Computed values

1. Zn2NiMn (space group I4/mmm, No. 139): r2SCAN modulus of elasticity in shear 40.0 GPa, Young's modulus 108 GPa, Poisson coefficient 0.35, volumetric mass density 7.96 g/cm^3, inverse volume compressibility 113 GPa, universal anisotropy 7.8
2. CdAgZr2 (space group P4mm, No. 99): r2SCAN modulus of elasticity in shear 42 GPa, Young's modulus 111 GPa
3. Sr2MnMoO6 (space group P21/c): r2SCAN+U modulus of elasticity in shear 63.0 GPa, Young's modulus 164 GPa, Poisson coefficient 0.30, volumetric mass density 5.46 g/cm^3, inverse volume compressibility 136 GPa, universal anisotropy 0.12 [expt.: Sr2MnMoO6 ((NH4)3FeF6 type, Fm-3m): density = 5.516 g/cm³ (X-ray density)]
4. Ti3GeO (space group Cmcm, No. 63): r2SCAN modulus of elasticity in shear 86.3 GPa, Young's modulus 222 GPa, Poisson coefficient 0.29, volumetric mass density 5.79 g/cm^3, inverse volume compressibility 174 GPa, universal anisotropy 1.2
5. Mg3Zn3Al8 (space group Immm): r2SCAN modulus of elasticity in shear 22.9 GPa, Young's modulus 61.8 GPa, Poisson coefficient 0.35, volumetric mass density 3.26 g/cm^3, inverse volume compressibility 66.3 GPa, universal anisotropy 0.70
6. Hf4TiPd (space group P4/mmm): r2SCAN modulus of elasticity in shear 29.7 GPa, Young's modulus 81.6 GPa, Poisson coefficient 0.37, volumetric mass density 11.9 g/cm^3, inverse volume compressibility 96.9 GPa, universal anisotropy 18
7. KNd(SO4)2·H2O (space group P21/c): r2SCAN modulus of elasticity in shear 19.6 GPa, Young's modulus 50.1 GPa, Poisson coefficient 0.28, volumetric mass density 3.37 g/cm^3, inverse volume compressibility 33.1 GPa, universal anisotropy 1.2
8. ZrTiBi4 (space group I422): r2SCAN+rVV10 modulus of elasticity in shear 39.1 GPa, Young's modulus 101 GPa, Poisson coefficient 0.29, volumetric mass density 10.7 g/cm^3, inverse volume compressibility 82.0 GPa, universal anisotropy 0.39